With r2SCAN, we obtain for Ti2Ga intermetallic (space group P63/mmc) a unit-cell volume of 96.72 Å³, a number of atoms in the cell of 6 and a volume per atom of 16.12 Å³. Calculations on Ti5C2N3 (space group C2/m) with PBEsol yield a cell volume (Z = 2) of 190.6 Å³ and a volume per atom of 9.532 Å³. Calculations on cubic perovskite strontium metasilicate with r2SCAN yield a cell volume V (Z = 1) of 48.94 Å³. Calculations on cerium(III) oxide (space group P-3m1) with B3LYP yield a cell volume V of 81.75 Å³ and a number of formula units Z of 1. Calculations on the lithium silver oxide LiAgO (space group R3m) with r2SCAN yield a unit cell volume (hexagonal axes) of 426.9 Å³ and a number of formula units Z of 12. With OFR2, we obtain for trigonal BaSi2 (space group P-3m1) a unit cell volume of 74.81 Å³, a number of atoms in the cell of 3 and a volume per atom of 24.94 Å³. With HSE06, we obtain for InAlPAs (space group P2221) a unit cell volume of 192.8 Å³, a number of atoms in the cell of 8 and a volume per atom of 24.11 Å³. Calculations on CaMgPF (space group P4/nmm) with r2SCAN+rVV10 yield a conventional cell volume of 141.6 Å³ and a number of formula units Z of 2. With r2SCAN, we obtain for ZrAuGa (space group F-43m) a volume of the unit cell of 245.9 Å³ and a number of atoms in the cell of 12. Calculations on scheelite holmium arsenate with r2SCAN+rVV10 yield a conventional cell volume of 272.4 Å³, a number of formula units Z of 4 and a volume per atom of 11.35 Å³. With r2SCAN, we obtain for Cu3In2Sn intermetallic (space group Amm2) a unit cell volume of 219.6 Å³ and a number of atoms in the cell of 12. Calculations on the scandium oxide Sc3O (space group P63/mcm) with HSE12s+SOC yield a unit-cell volume of 146.5 Å³, a number of formula units Z of 2 and a volume per atom of 18.31 Å³. Calculations on Zr4TiMn7V4 intermetallic (space group I4mm) with PBEsol yield a unit-cell volume of 442.1 Å³ and a number of formula units Z of 2. Calculations on wurtzite ZnO (space group P63mc) with HSE06 yield a unit cell volume of 48.14 Å³ and a number of atoms in the cell of 4. Calculations on Ta2VSe2S4 (space group Cm) with r2SCAN+rVV10 yield a volume of the conventional unit cell (Z = 2) of 363.4 Å³. With PBEsol, we obtain for Sc8Si4TeSe3 (space group R-3m) a conventional cell volume (hexagonal axes, 48 atoms) of 979.0 Å³ and a volume per atom of 20.40 Å³.